Calculated properties

According to r²SCAN, Li3Pt2Cu3Au4 [P4/mmm] has a unit cell volume (12 atoms) of 169.0 Å³. According to r²SCAN, Mg4Te3Se [Pmm2] has a unit cell volume of 254.0 Å³, a number of atoms in the cell of 8 and a volume per atom of 31.75 Å³. At the vdW-DF level, Na3Ag2F5 [Immm, No. 71] shows a unit cell volume (20 atoms) of 301.1 Å³. According to PBEsol, SnZnSe2 [P3m1, No. 156] has a unit cell volume (4 atoms) of 114.4 Å³. According to WC, Sb2Al3PAs4 [Imm2, No. 44] has a unit cell volume (20 atoms) of 531.7 Å³ and a volume per atom of 26.59 Å³. According to PBE, ordered Hf0.75Zr0.25Se2 [P-42m, No. 111] has a unit cell volume (12 atoms) of 288.3 Å³ and a volume per atom of 24.03 Å³. According to r²SCAN, NiPd3S4 [P42/m, No. 84] has a unit cell volume (Z = 2) of 267.8 Å³. At the r2SCAN+rVV10 level, zirconium monosilicide [Cmmm, No. 65] shows a unit cell volume of 72.59 Å³ and a number of formula units Z of 2.